Simulation summary

Task: estimate the DFT (PBE) result for B2 CaPd.
Answer: unit-cell volume 44.26 Å³ and number of formula units Z 1

Task: estimate the DFT (PBEsol) result for CuInC2O6 in R-3.
Answer: unit-cell volume (hexagonal axes) 309.6 Å³ and number of formula units Z 3

Q: What does r2SCAN meta-GGA give for GeMo$_6$Pt in #200?
A: The unit cell volume (8 atoms) is 122.2 Å³.

Task: estimate the PET-MAD-S 1.6 (machine-learned potential) result for O$_2$Ti-II.
Answer: cell volume 122.7 Å³ and number of formula units Z 4

Q: What does r2SCAN+rVV10 give for CaKP in #216?
A: The cell volume V is 365.3 Å³ and the number of atoms in the cell is 12.

Task: estimate the r2SCAN meta-GGA result for defect chalcopyrite Ga$_2$MnS$_4$.
Answer: conventional cell volume (Z = 2) 306.2 Å³

Q: What does DFT (PBE) give for In3PSb2 in Fmm2 (remark: doubtful: the cell's symmetry or starting geometry may have kept it from a lower structure)?
A: The conventional cell volume (24 atoms) is 638.0 Å³.

Task: estimate the HSE06 hybrid DFT result for O$_3$SnSr in #63.
Answer: volume of the conventional unit cell 263.7 Å³, number of formula units Z 4 and volume per atom 13.18 Å³

Task: estimate the MACE-MPA-0 (machine-learned potential) result for Ta5Ru in Cmmm.
Answer: unit cell volume 208.0 Å³ and number of formula units Z 2

Task: estimate the HSE06 hybrid DFT result for FrLaO$_2$ in #160.
Answer: cell volume (hexagonal axes, 12 atoms) 262.4 Å³ and volume per atom 21.87 Å³

Task: estimate the DFT (PBE) result for BaUO3 in Pnma.
Answer: cell volume V (20 atoms) 345.8 Å³

Task: estimate the AM05 result for Br$_4$HgTl$_2$ in #12 (remark: doubtful: it relaxed to a cell whose proportions differ from the given one's by over 8%).
Answer: volume of the unit cell 470.5 Å³, number of formula units Z 2 and volume per atom 33.61 Å³

Q: What does DFT-LDA give for Co$_5$Fe$_2$Ni in #139?
A: The unit cell volume is 162.3 Å³ and the number of formula units Z is 2.

Q: What does SevenNet-0+D3(BJ) (machine-learned potential) give for Ag$_3$S$_6$Sc$_2$Y in #157?
A: The unit-cell volume is 250.1 Å³ and the number of formula units Z is 1.

Task: estimate the r2SCAN meta-GGA result for Ta6O7 in Fm-3m.
Answer: cell volume (Z = 4) 622.4 Å³

Q: What does r2SCAN+U give for GeMnO$_4$Zn in #62?
A: The unit cell volume is 329.0 Å³, the number of formula units Z is 4 and the volume per atom is 11.75 Å³.